Computed values

trigonal ordered W<sub>0.75</sub>Mo<sub>0.25</sub>O<sub>2</sub> (P3m1, trigonal) by r²SCAN => shear modulus 114 GPa, Young's modulus 291 GPa
Heusler LuPd<sub>2</sub>In (Fm-3m, cubic) by PBE => shear modulus 37 GPa, Young's modulus 99 GPa
C15b AuBe<sub>5</sub> by r²SCAN => shear modulus 131 GPa, Young's modulus 302 GPa
tetragonal Ti<sub>3</sub>ReCu (I4mm, tetragonal) by r²SCAN => shear modulus 61.4 GPa, Young's modulus 163 GPa